| formula | symmetry | theory | remark | result |
|---|---|---|---|---|
| monoclinic MgZn3O4 | Cm | SevenNet-l3i5 (machine-learned potential) | - | volume of the conventional unit cell 197.9 Å³; number of formula units Z 2 |
| rhombohedral Ti6WO12 | R-3 | HSEsol | - | volume of the conventional unit cell (hexagonal axes) 578.5 Å³; number of formula units Z 3 |
| tetragonal HfMoSn | I4mm | optB88-vdW | - | volume of the conventional unit cell 118.6 Å³; number of formula units Z 2 |
| triclinic Sn2Pb3GeTe6 | P1 | HSE06 | - | unit cell volume (12 atoms) 397.6 Å³ |
| orthorhombic Mn3RuSi | P212121 | r²SCAN | - | unit cell volume 275.0 Å³; number of atoms in the cell 20 |
| LaCuO3 | R-3c | PBE | - | unit cell volume (hexagonal axes, Z = 6) 354.6 Å³ |
| PtPd2NiGe4 | Pm | PET-OMat-S (machine-learned potential) | - | unit-cell volume 128.1 Å³; number of formula units Z 1; volume per atom 16.01 Å³ |
| Y4ZnAl3 | P4/mmm | r²SCAN | - | volume of the unit cell 185.8 Å³; number of formula units Z 1; volume per atom 23.23 Å³ |
| tetragonal BeZrIrAl | P42/mmc | PET-OMat-S (machine-learned potential) | - | unit-cell volume (Z = 2) 122.3 Å³ |
| CdIn7 | Fm-3m | PBEsol | - | unit cell volume 801.2 Å³; number of formula units Z 4 |
| trigonal LaB9 | P-3m1 | r2SCAN+rVV10 | - | volume of the unit cell 214.2 Å³; number of atoms in the cell 20; volume per atom 10.71 Å³ |
| orthorhombic Mg14ZnSi | Amm2 | r²SCAN | - | unit cell volume 679.7 Å³; number of formula units Z 2; volume per atom 21.24 Å³ |
| hexagonal Zr5Ir3P | P63/mcm | r²SCAN | - | unit cell volume 332.6 Å³; number of atoms in the cell 18 |
| cubic MnNi7O12 | Im-3 | PBE+U | - | volume of the unit cell (40 atoms) 382.8 Å³; volume per atom 9.570 Å³ |
| orthorhombic C14H12CdO7 | Ima2 | r2SCAN+rVV10 | - | volume of the conventional unit cell (136 atoms) 1334 Å³ |
| cubic Zr4GeSn3 | P-43m | PBEsol | - | conventional cell volume 259.1 Å³; number of formula units Z 1; volume per atom 32.39 Å³ |
| trigonal KAl(SO4)2 | P-3 | r²SCAN | - | unit cell volume (Z = 1) 154.2 Å³ |
| tetragonal PbAlS2F | P4/mmm | PBE+D3 | - | cell volume 88.91 Å³; number of atoms in the cell 5 |
| full-Heusler LuPd2Sn | - | PBEsol | - | volume of the conventional unit cell (Z = 4) 289.9 Å³ |
| tetragonal Li2PbNBi | P4mm | PET-OMAD-S (machine-learned potential) | - | cell volume 94.82 Å³; number of atoms in the cell 5 |
| rhombohedral NbS2 | R3m | r2SCAN+D3(BJ) | - | unit cell volume (hexagonal axes) 345.5 Å³; number of atoms in the cell 18; volume per atom 19.20 Å³ |
| orthorhombic Ti2TaN2 | Cmc21 | r²SCAN | - | cell volume 688.2 Å³; number of atoms in the cell 60 |
| cubic YReFe4 | F-43m | r²SCAN | - | cell volume V (Z = 4) 347.2 Å³; volume per atom 14.47 Å³ |
| Rb2PBr5 | I4mm | PBEsol+D3(BJ) | - | unit cell volume (Z = 2) 509.9 Å³; volume per atom 31.87 Å³ |
| triclinic K2B4O7 | P-1 | revPBE | - | unit cell volume 677.0 Å³; number of formula units Z 4; volume per atom 13.02 Å³ |
| monoclinic BaAl2Se2S2 | C2 | HSE06 | - | conventional cell volume 385.0 Å³; number of atoms in the cell 14 |
| rhombohedral Rh3Be4 | R-3m | r²SCAN | - | cell volume V (hexagonal axes) 218.8 Å³; number of atoms in the cell 21 |
| MnCo2Al | Fm-3m | HSE06 | doubtful | cell volume (Z = 4) 215.0 Å³ |
| tetragonal CaLaSe2 | P4/mmm | LDA | - | unit cell volume 103.8 Å³; number of atoms in the cell 4 |
| monoclinic Mg2Al2ZnS6 | C2/m | PBEsol | - | unit cell volume 386.0 Å³; number of formula units Z 2 |
| monoclinic Ba6In2O | C2/m | r2SCAN+rVV10 | - | cell volume 700.7 Å³; number of atoms in the cell 18; volume per atom 38.93 Å³ |
| RbTbSe2 | R-3m | revPBE | - | unit-cell volume (hexagonal axes) 390.4 Å³; number of formula units Z 3 |